Simulation summary

Calculations on SrZrNi2As2 in P63/mmc with r²SCAN+rVV10 yield a volume of the conventional unit cell of 219.8 Å³ and a number of atoms in the cell of 12.

With PBEsol, we obtain for tetragonal Ge2 Hf1 Ti3 in No. 107 a volume of the conventional unit cell of 198.2 Å³, a number of formula units Z of 2 and a volume per atom of 16.52 Å³.

Calculations on cubic Cr1 O4 Sn1 in No. 198 with HSE06 yield a volume of the conventional unit cell of 372.0 Å³, a number of formula units Z of 4 and a volume per atom of 15.50 Å³.

Calculations on monoclinic Al1 Ga5 N6 in No. 8 with PET-OMat-S (machine-learned potential) yield a unit cell volume (Z = 2) of 277.5 Å³.

Calculations on Al3OF7 in R3 with r2SCAN yield a unit-cell volume (hexagonal axes, 33 atoms) of 335.3 Å³.

Calculations on Cu3VSeS3 in R3m with SevenNet-l3i5 (machine-learned potential) yield a unit-cell volume (hexagonal axes) of 489.7 Å³, a number of formula units Z of 3 and a volume per atom of 20.40 Å³.

Calculations on trigonal Ba2 Ni1 O6 Ru1 in No. 164 with r2SCAN yield a unit cell volume (Z = 3) of 391.8 Å³ and a volume per atom of 13.06 Å³.

With r2SCAN, we obtain for orthorhombic Ca3 Ni4 Si4 in No. 71 a volume of the unit cell of 376.4 Å³ and a number of formula units Z of 2.

With r2SCAN, we obtain for rhombohedral Al7 Ta4 Zr2 in No. 166 a volume of the conventional unit cell (hexagonal axes) of 661.0 Å³ and a number of atoms in the cell of 39.

Calculations on L12 AuNi3 with PET-OMat-S (machine-learned potential) yield a unit-cell volume of 50.22 Å³, a number of atoms in the cell of 4 and a volume per atom of 12.55 Å³.

Calculations on trigonal Sc2 Se1 in No. 164 with r2SCAN yield a volume of the conventional unit cell (3 atoms) of 68.04 Å³.

Calculations on magnesiochromite (MgCr2O4) with r2SCAN yield a unit-cell volume of 578.5 Å³ and a number of formula units Z of 8.